DFT results

Mg2CaK3F9 (P-3m1) by r2SCAN meta-GGA → electron band mass 0.54 mₑ
IrKS2 (P3m1) by DFT (PBEsol) → electron band mass 0.39 mₑ
NiP2S6 (C2) by r²SCAN+rVV10 → electron band mass 1.10 mₑ
Cd3ZnMgTe5 (P1) by r2SCAN meta-GGA → electron band mass 0.12 mₑ
PuKO2 (R-3m) by r2SCAN meta-GGA → electron band mass 7.40 mₑ
Co2LiP3O10 (P2_1/m) by r²SCAN+U → electron band mass 42.00 mₑ
ZnNa2Ge2Se6 (I4/mcm) by r²SCAN+rVV10 → electron band mass 0.46 mₑ
MgLa2O4 (Cmce) by r2SCAN meta-GGA → electron band mass 1.00 mₑ
ZnHg2PbTe4 (I-4) by HSE06 hybrid DFT (remark: doubtful) → electron band mass 0.35 mₑ
CsNpAs2O8 (P-3) by r2SCAN meta-GGA → electron band mass 6.50 mₑ
La3SbN2 (Pmmn) by r2SCAN meta-GGA → electron band mass 0.23 mₑ
AgPaSe3 (C2/m) by r²SCAN+rVV10 → electron band mass 9.20 mₑ
ZnScInF6 (P312) by r2SCAN meta-GGA → electron band mass 0.72 mₑ
ordered Cs1.5Li1.5Sb (R-3m) by DFT (PBEsol) → electron band mass 0.19 mₑ
KAsO3 (R-3) by TM → electron band mass 0.46 mₑ
Sc3InSe3S3 (R3), 1 + 1 superlattice by DFT (PBEsol) → electron band mass 0.74 mₑ
SrFe2Se4O12 (P2/m) by r²SCAN+U → electron band mass 29.00 mₑ
C12H10AgN5O3 (P-1) by r²SCAN+rVV10 → electron band mass 18.00 mₑ
Cs4TlBr5 (I4) by r²SCAN+rVV10 → electron band mass 0.75 mₑ
TiTl2I4Cl2 (C2/m) by r²SCAN+rVV10 → electron band mass 1.50 mₑ
UCuI6 (C2) by r²SCAN+rVV10 → electron band mass 9.40 mₑ
TiK5Cl8 (Cmmm) by r²SCAN+U+rVV10 → electron band mass 27.00 mₑ
Mg3Hg2S4Se (R3m) by r2SCAN meta-GGA → electron band mass 0.15 mₑ
C6H2Br2N2O (P2_12_12_1), under 2 GPa by BLYP+D3(BJ) → electron band mass 3.68 mₑ
Pr3CBr5 (P-1) by r²SCAN+rVV10 → electron band mass 2.10 mₑ
Sb2S3 (P2_1/c) by r²SCAN+rVV10 → electron band mass 0.96 mₑ
Sn2OFI (Cmme) by SG4 (remark: doubtful) → electron band mass 0.34 mₑ
Hg2CuBaF8 (P-1) by r2SCAN meta-GGA → electron band mass 0.58 mₑ
Co2CuLi2O6 (C2/m) by r²SCAN+U → electron band mass 12.00 mₑ
SrAm2P2O8 (R-3m) by r2SCAN meta-GGA → electron band mass 0.40 mₑ
NaIrIO6 (P312) by r2SCAN meta-GGA → electron band mass 7.40 mₑ
Fr2AgAsI6 (Fm-3m) by r²SCAN+rVV10 → electron band mass 0.19 mₑ